Computed values

With r2SCAN+rVV10, we obtain for Pm-3m Ti3InN(100) on P63mc InN(11-20) (remark: this method failed a lab check: work of separation) a work of separation of 2.90 J m⁻².
Calculations on Fm-3m Ag(111)/I222 Ag₂BaSnSe₄(001) with r2SCAN+rVV10 (remark: this method failed a lab check: work of separation) yield a work of separation of 0.788 J m⁻².
With r2SCAN+rVV10, we obtain for P-3m1 La2O2S(01-11) on F-43m InSb(110) a work of separation of 0.339 J m⁻², a d_min (film–substrate) of 2.23 Å and an interface dipole Δ of -0.708 eV.
With r2SCAN+rVV10, we obtain for Pm-3m KMgH₃(110)/Fm-3m NaCl(100), coincidence cell 2 a work of separation of 0.345 J m⁻², a d_min (film–substrate) of 2.22 Å and an interface dipole Δ of 0.322 eV.
Calculations on R-3m AgInO2(01-12) on P42/mnm GeO2(100) with r2SCAN+rVV10 yield a work of separation of 0.81 J m⁻², a d_min (film–substrate) of 1.84 Å and an interface dipole Δ of -1.56 eV.
Calculations on Fm-3m HfO₂(110)/P-4m2 Ga₂AsP(100) [zincblende (110)] with r2SCAN+rVV10 yield a work of separation of 0.87 J m⁻², a d_min (film–substrate) of 1.87 Å and an interface dipole Δ of -0.74 eV.
Calculations on a film of Pt₃Sn(111) on TiN(001) with r2SCAN+rVV10 yield a work of separation of 2.13 J m⁻², a W_adh (upper limit 2 × metal surface energy) of 2.13 J m⁻², a contact angle (CA) of 76 ° and an interface spacing of 2.44 Å.
With r2SCAN+rVV10, we obtain for Pm-3m HfIr₃(110)/Fm-3m HfC(100) a work of separation of 3.58 J m⁻², a d_min (film–substrate) of 2.07 Å and a contact potential difference of 0.607 eV.
Calculations on P4₂/mnm MgF₂(100)/R-3m CuRhO₂(01-12) with r2SCAN+rVV10 yield a work of separation of 0.828 J m⁻², a d_min (film–substrate) of 2.06 Å and an interface dipole Δ of 0.822 eV.
With r2SCAN+rVV10, we obtain for R-3m B₁₃C₂(0001)/P2₁/c MoO₂(010) a work of separation of 4.12 J m⁻², a d_min (film–substrate) of 1.41 Å and a contact potential difference of -0.80 eV.
With r2SCAN+rVV10, we obtain for C2/m In₂Ge₂O₇(010)/P4₂/mnm GeO₂(100) a work of separation of 0.68 J m⁻², a d_min (film–substrate) of 1.82 Å and an interface dipole Δ of -0.93 eV.
Calculations on C2/c Bi₂Se₃O₁₀(100)/I-42d CuInSe₂(101) with r2SCAN+rVV10 yield a work of separation of 0.310 J m⁻², a d_min (film–substrate) of 2.30 Å and an interface dipole Δ of -0.290 eV.
With r2SCAN+rVV10, we obtain for P-3m1 HfS₂(0001)/P-4m2 InGaP₂(100) [zincblende (110)] a work of separation of 0.25 J m⁻², a d_min (film–substrate) of 3.14 Å and an interface dipole Δ of 0.12 eV.
Calculations on Pm-3m NiAl(110)/Fm-3m NiO(100) with r2SCAN+rVV10 (remark: this method failed a lab check: work of separation) yield a work of separation of 1.98 J m⁻².
With r2SCAN+rVV10, we obtain for Fm-3m BaS(100)/Pmc2₁ ScAlN₂(010) [wurtzite (10-10)] a work of separation of 0.91 J m⁻², a d_min (film–substrate) of 2.84 Å and an interface dipole Δ of -0.12 eV.
Calculations on a film of TiN(001) on polar orthorhombic hafnia-type ZrO₂(210) with r2SCAN+rVV10 (remark: this method failed a lab check: a work of adhesion's change between two substrates) yield a work of separation of 1.17 J m⁻², a W_adh (upper limit 2 × metal surface energy) of 1.17 J m⁻² and a contact angle (CA) of 110 °.